formula & space group & method & remark & result \\
\hline
TaNbSe₅ & I4mm, no. 107 & MACE-MPA-0 (machine-learned potential) & - & volume of the conventional unit cell 567.1 Å³; number of formula units Z 2 \\
Ta₂Ni₄Ir₃Al₆ & R3m, no. 160 & DFT (r2SCAN) & - & volume of the conventional unit cell (hexagonal axes, Z = 3) 629.5 Å³; volume per atom 13.99 Å³ \\
Y₂CO & C2/c, no. 15 & DFT (r2SCAN) & - & volume of the conventional unit cell 489.6 Å³; number of formula units Z 8 \\
ZrSiCSn & Pmm2, no. 25 & DFT (r2SCAN) & - & volume of the conventional unit cell 74.35 Å³; number of formula units Z 1 \\
AgGaSe2 & P-4m2 & WC & - & volume of the conventional unit cell (Z = 1) 98.04 Å³ \\
Ge2ZrTiO6 & P4mm & DFT (LDA) & - & volume of the conventional unit cell (10 atoms) 124.5 Å³ \\
Na₂CdSnTe₄ & I4̄, no. 82 & hybrid DFT (HSE06) & - & volume of the conventional unit cell (16 atoms) 618.3 Å³; volume per atom 38.64 Å³ \\
AuRhO₂ & P6₃/mmc, no. 194 & PET-MAD-S 1.6 (machine-learned potential) & - & volume of the conventional unit cell 101.7 Å³; number of formula units Z 2 \\
NbRuSi & P6̄2m, no. 189 & PET-MAD-S 1.6 (machine-learned potential) & - & volume of the conventional unit cell 131.6 Å³; number of atoms in the cell 9 \\
KCu4S3 & P4/mmm & DFT (PBEsol) & - & volume of the conventional unit cell (Z = 1) 133.9 Å³ \\
Ac3AlC & Pm-3m & DFT (r2SCAN) & - & volume of the conventional unit cell (5 atoms) 162.0 Å³; volume per atom 32.41 Å³ \\
MgBeB2C & Pnma & DFT (PBE) & - & volume of the conventional unit cell 180.4 Å³; number of formula units Z 4 \\
PbSn₂Po₂Te & I4/mmm, no. 139 & r2SCAN+rVV10 & - & volume of the conventional unit cell (12 atoms) 407.0 Å³; volume per atom 33.92 Å³ \\
Ti₄VIr₃ & I4/mmm, no. 139 & DFT (PBEsol) & - & volume of the conventional unit cell (16 atoms) 230.0 Å³; volume per atom 14.37 Å³ \\
Sr₂Ni₄CuSb₃ & P4̄m2, no. 115 & DFT (PBEsol) & - & volume of the conventional unit cell 189.3 Å³; number of formula units Z 1 \\
GdAl2 & Fd-3m & DFT (PBE) & - & volume of the conventional unit cell (24 atoms) 495.8 Å³; volume per atom 20.66 Å³ \\
La₈Ge₅Bi & I4̄, no. 82 & DFT (r2SCAN) & - & volume of the conventional unit cell (Z = 2) 852.0 Å³ \\
LaCr2AmO6 & Pmc21 & r2SCAN+U & - & volume of the conventional unit cell 232.6 Å³; number of atoms in the cell 20 \\
Ba₂FeTaO₆ & P4/mmm, no. 123 & DFT (PBEsol) & not the ground state & volume of the conventional unit cell (Z = 1) 131.3 Å³ \\
LiAlTe2 & I-42d & hybrid DFT (HSE06) & - & volume of the conventional unit cell (16 atoms) 480.0 Å³; volume per atom 30.00 Å³ \\
Hg2TiSe4 & C2 & DFT (LDA) & - & volume of the conventional unit cell (Z = 2) 358.1 Å³ \\
ordered K₀.₂₅Rb₀.₇₅ClF & Amm2, no. 38 & DFT (r2SCAN) & - & volume of the conventional unit cell (24 atoms) 577.8 Å³; volume per atom 24.08 Å³ \\
FeVF₈ & C2/m, no. 12 & r2SCAN+rVV10 & - & volume of the conventional unit cell (Z = 4) 575.2 Å³ \\
β-CaB₄O₇ & - & hybrid DFT (HSE06) & - & volume of the conventional unit cell 193.9 Å³; number of atoms in the cell 24; volume per atom 8.080 Å³ \\
Ta₂Ru & P4/mmm, no. 123 & DFT (r2SCAN) & - & volume of the conventional unit cell (6 atoms) 98.74 Å³; volume per atom 16.46 Å³ \\
Ga₃V₃N₈ & Pm, no. 6 & DFT (PBEsol) & - & volume of the conventional unit cell (14 atoms) 174.3 Å³ \\
Ni₁₅RhSi₈O₃₂ & P1̄, no. 2 & r2SCAN+U & - & volume of the conventional unit cell (56 atoms) 528.1 Å³ \\
YIn₃N₄ & Cmmm, no. 65 & revTPSS & - & volume of the conventional unit cell 211.9 Å³; number of atoms in the cell 16 \\
Ba₃Ag₃In₈ & Immm, no. 71 & DFT (r2SCAN) & - & volume of the conventional unit cell (28 atoms) 780.6 Å³ \\
SrCaSiO₄ & Cmcm, no. 63 & DFT (r2SCAN) & - & volume of the conventional unit cell (28 atoms) 318.4 Å³; volume per atom 11.37 Å³ \\
CoIr₇ & Fm3̄m, no. 225 & DFT (r2SCAN) & - & volume of the conventional unit cell (32 atoms) 446.4 Å³ \\
CuCl₂ & P4/mmm, no. 123 & PBE+D3(BJ) & - & volume of the conventional unit cell (Z = 1) 74.89 Å³; volume per atom 24.96 Å³ \\